Simulation summary

r2SCAN+rVV10 gives rhombohedral PbAc2Br2 (R-3m) a mean electron effective mass of 0.38 electron masses.
r2SCAN+U predicts that CrV(PO4)2F2 (P-1) has a mean electron effective mass of 5.40 electron masses.